| Compound | Space group | System | Theory | Remark | Result |
|---|---|---|---|---|---|
| strontium scandium tantalum oxide (Sr2ScTaO6) | P21/c, monoclinic | vanadium-on-scandium substitution | r2SCAN with HSE06 band edges | - | double donor level (2+/+) above Ev 2.31 eV; double donor level (2+/+) below Ec 2.78 eV; donor level (+/0) above Ev 2.90 eV; donor level (+/0) below Ec 2.19 eV; acceptor level (0/-) above Ev 3.81 eV; acceptor level (0/-) below Ec 1.28 eV |
| copper niobium oxide (CuNb3O8) | P21/c, monoclinic | dysprosium-on-copper substitution | r2SCAN with HSE06 band edges | further charges may be stable; 4f levels left out | double donor level (2+/+) above Ev 1.47 eV; double donor level (2+/+) below Ec 0.31 eV |
| AcSF | P4/nmm, tetragonal | missing sulfur atom | DD-RSH-CAM | further charges may be stable | double donor level (2+/+) above Ev 2.96 eV; double donor level (2+/+) below Ec 0.62 eV |
| magnesium cadmium zinc oxide (MgCd2ZnO4) | Imma, orthorhombic | holmium-on-cadmium substitution, Wyckoff 4d, x = 0.25, y = 0.25, z = 0.75 | HSE06 | further charges may be stable; 4f levels left out | donor level (+/0) above Ev 1.92 eV; donor level (+/0) below Ec 0.00 eV |
| hafnium zirconium platinum antimonide (Hf2ZrPt4Sb4) | I-42m, tetragonal | missing platinum atom | r2SCAN with HSE06 band edges | - | acceptor level (0/-) above Ev 1.31 eV; acceptor level (0/-) below Ec 0.15 eV |
| m-HfO2 | - | magnesium–copper defect pair (Mg_Hf–Cu_i) | PBE0 | - | double donor level (2+/+) above Ev 0.61 eV; donor level (+/0) above Ev 1.50 eV; acceptor level (0/-) above Ev 3.53 eV; transition level (-/3-) above Ev 5.73 eV |
| SrWON2 | P1 | Sr on W's site, site 1a at 0.64 0.62 0.11 | r2SCAN with HSE06 band edges | further charges may be stable | acceptor level (0/-) above Ev 0.55 eV; acceptor level (0/-) below Ec 0.86 eV; double acceptor level (-/2-) above Ev 0.88 eV; double acceptor level (-/2-) below Ec 0.53 eV; transition level (2-/4-) above Ev 1.29 eV; transition level (2-/4-) below Ec 0.12 eV |
| 4H-SiC | P63mc, hexagonal | scandium–hydrogen defect pair (Sc_Si–H_i) | HSE06 | - | transition level (0/2-) above Ev 2.61 eV; transition level (0/2-) below Ec 0.53 eV |
| CaCuN | P42/mmc | La on Ca's site | HSE06 | further charges may be stable | donor level (+/0) above Ev 1.37 eV; donor level (+/0) below Ec 0.01 eV |
| zinc-blende SiGe | - | arsenic–hydrogen defect pair (As_Si–H_i), ordered arrangement of the alloy atoms | r2SCAN | As_Si–H_i(0) can rearrange into a lower defect; As_Si–H_i can rearrange into a lower defect | transition level (2+/0) above Ev -0.11 eV |
| tungsten oxide (WO3) | P21/c, monoclinic | carbon-on-tungsten substitution | HSE06 | - | transition level (2+/2-) above Ev 1.81 eV; transition level (2+/2-) below Ec 1.27 eV |
| C6H6NNaO3S | P21/c, monoclinic | missing hydrogen atom, 4e site (0.14, 0.08, 0.8) | HSE06 | further charges may be stable | acceptor level (0/-) above Ev 2.09 eV; acceptor level (0/-) below Ec 2.04 eV |
| fluorite CeO2 | - | iron-on-cerium substitution | r2SCAN with HSE06 band edges | further charges may be stable | acceptor level (0/-) above Ev 1.42 eV; acceptor level (0/-) below Ec 2.09 eV; double acceptor level (-/2-) above Ev 2.69 eV; double acceptor level (-/2-) below Ec 0.82 eV |
| aluminum vanadium oxide (AlV3O9) | C2/c, monoclinic | terbium-on-vanadium substitution, at (0.12, 0.1, 0.18), Wyckoff 8f | HSE06 | 4f levels left out | double donor level (2+/+) above Ev 1.22 eV; double donor level (2+/+) below Ec 2.68 eV; double acceptor level (-/2-) above Ev 2.47 eV; double acceptor level (-/2-) below Ec 1.42 eV |
| magnesium beryllium telluride (MgBe2Te3) | Cc, monoclinic | nickel-on-magnesium substitution | HSE06 | - | acceptor level (0/-) above Ev 1.30 eV; acceptor level (0/-) below Ec 1.46 eV |
| SrTiN2 | P4/nmm | interstitial H | r2SCAN with HSE06 band edges | - | donor level (+/0) above Ev 1.95 eV; donor level (+/0) below Ec 0.01 eV |